[r2SCAN] tetragonal In4Mg5 (I4/mmm): ωp = 7.52 eV, rms Fermi velocity ⟨v_F²⟩^(1/2) = 11.3 ×10⁵ m/s, ρ·λ = 10.5 ×10⁻¹⁶ Ω m², minimum plasma frequency = 7.32 eV, plasma frequency along the direction where it is highest = 7.91 eV, ρλ product along the best axis = 9.35 ×10⁻¹⁶ Ω m²
[r2SCAN] tetragonal Pt2VTi5 (P-4m2): ωp = 2.01 eV, rms Fermi velocity ⟨v_F²⟩^(1/2) = 1.77 ×10⁵ m/s, ρ·λ = 23.5 ×10⁻¹⁶ Ω m², minimum plasma frequency = 1.74 eV, plasma frequency along the direction where it is highest = 2.13 eV, ρλ product along the best axis = 21.4 ×10⁻¹⁶ Ω m²
[r2SCAN] tetragonal Ga4ZnNi (I4/mcm): ωp = 5.81 eV, rms Fermi velocity ⟨v_F²⟩^(1/2) = 7.62 ×10⁵ m/s, ρ·λ = 12.0 ×10⁻¹⁶ Ω m², minimum plasma frequency = 5.00 eV, plasma frequency along the direction where it is highest = 7.16 eV, ρλ product along the best axis = 8.61 ×10⁻¹⁶ Ω m²
[r2SCAN] monoclinic Au3RhSr6 (P21/c): ωp = 1.56 eV, rms Fermi velocity ⟨v_F²⟩^(1/2) = 2.62 ×10⁵ m/s, ρ·λ = 56.8 ×10⁻¹⁶ Ω m², minimum plasma frequency = 1.33 eV, plasma frequency along the direction where it is highest = 1.83 eV, ρλ product along the best axis = 44.0 ×10⁻¹⁶ Ω m²
[r2SCAN] orthorhombic InTi (Pmma): ωp = 2.33 eV, rms Fermi velocity ⟨v_F²⟩^(1/2) = 2.93 ×10⁵ m/s, ρ·λ = 27.8 ×10⁻¹⁶ Ω m², minimum plasma frequency = 1.80 eV, plasma frequency along the direction where it is highest = 3.00 eV, ρλ product along the best axis = 17.0 ×10⁻¹⁶ Ω m²
[r2SCAN] tetragonal ZnRu4Hf3 (P4/mmm): ωp = 4.92 eV, rms Fermi velocity ⟨v_F²⟩^(1/2) = 5.91 ×10⁵ m/s, ρ·λ = 12.7 ×10⁻¹⁶ Ω m², minimum plasma frequency = 4.90 eV, plasma frequency along the direction where it is highest = 4.93 eV, ρλ product along the best axis = 12.0 ×10⁻¹⁶ Ω m²
[r2SCAN] hexagonal aluminium diboride (AlB2) (P6/mmm): ωp = 9.17 eV, rms Fermi velocity ⟨v_F²⟩^(1/2) = 15.3 ×10⁵ m/s, ρ·λ = 9.18 ×10⁻¹⁶ Ω m², minimum plasma frequency = 8.41 eV, plasma frequency along the direction where it is highest = 10.52 eV, ρλ product along the best axis = 6.73 ×10⁻¹⁶ Ω m²
[r2SCAN] rhombohedral Au2NiMg4 (R-3m): ωp = 5.20 eV, rms Fermi velocity ⟨v_F²⟩^(1/2) = 7.52 ×10⁵ m/s, ρ·λ = 14.5 ×10⁻¹⁶ Ω m², minimum plasma frequency = 4.38 eV, plasma frequency along the direction where it is highest = 5.56 eV, ρλ product along the best axis = 12.8 ×10⁻¹⁶ Ω m²
[r2SCAN] hexagonal Sn3La5Br (P63/mcm): ωp = 1.43 eV, rms Fermi velocity ⟨v_F²⟩^(1/2) = 2.42 ×10⁵ m/s, ρ·λ = 62.0 ×10⁻¹⁶ Ω m², minimum plasma frequency = 1.11 eV, plasma frequency along the direction where it is highest = 1.93 eV, ρλ product along the best axis = 35.2 ×10⁻¹⁶ Ω m²
[r2SCAN] tetragonal Ga3ZnCu4Sr2 (P-4m2): ωp = 5.03 eV, rms Fermi velocity ⟨v_F²⟩^(1/2) = 6.16 ×10⁵ m/s, ρ·λ = 13.0 ×10⁻¹⁶ Ω m², minimum plasma frequency = 4.47 eV, plasma frequency along the direction where it is highest = 5.29 eV, ρλ product along the best axis = 11.3 ×10⁻¹⁶ Ω m²
[r2SCAN] Nb3TeS (P21/m): ωp = 2.46 eV, rms Fermi velocity ⟨v_F²⟩^(1/2) = 2.71 ×10⁵ m/s, ρ·λ = 27.5 ×10⁻¹⁶ Ω m², minimum plasma frequency = 1.72 eV, plasma frequency along the direction where it is highest = 3.02 eV, ρλ product along the best axis = 22.3 ×10⁻¹⁶ Ω m²
[r2SCAN] cubic PtAsS (P213): ωp = 3.16 eV, rms Fermi velocity ⟨v_F²⟩^(1/2) = 3.40 ×10⁵ m/s, ρ·λ = 18.8 ×10⁻¹⁶ Ω m²
[r2SCAN] monoclinic Zr5ScN4 (C2/m): ωp = 3.15 eV, rms Fermi velocity ⟨v_F²⟩^(1/2) = 3.74 ×10⁵ m/s, ρ·λ = 20.2 ×10⁻¹⁶ Ω m², minimum plasma frequency = 2.12 eV, plasma frequency along the direction where it is highest = 4.31 eV, ρλ product along the best axis = 11.4 ×10⁻¹⁶ Ω m²
[r2SCAN] orthorhombic InZnSr (Pnma): ωp = 3.46 eV, rms Fermi velocity ⟨v_F²⟩^(1/2) = 4.63 ×10⁵ m/s, ρ·λ = 21.1 ×10⁻¹⁶ Ω m², minimum plasma frequency = 2.81 eV, plasma frequency along the direction where it is highest = 4.05 eV, ρλ product along the best axis = 15.7 ×10⁻¹⁶ Ω m²
[r2SCAN] tetragonal RhFeCoS4 (P4122): ωp = 0.39 eV, rms Fermi velocity ⟨v_F²⟩^(1/2) = 1.30 ×10⁵ m/s, ρ·λ = 534 ×10⁻¹⁶ Ω m², minimum plasma frequency = 0.30 eV, plasma frequency along the direction where it is highest = 0.52 eV, ρλ product along the best axis = 341 ×10⁻¹⁶ Ω m²
[r2SCAN] tetragonal ZnPtNi2 (P4/mmm): ωp = 5.88 eV, rms Fermi velocity ⟨v_F²⟩^(1/2) = 5.07 ×10⁵ m/s, ρ·λ = 8.78 ×10⁻¹⁶ Ω m², minimum plasma frequency = 5.45 eV, plasma frequency along the direction where it is highest = 6.08 eV, ρλ product along the best axis = 8.42 ×10⁻¹⁶ Ω m²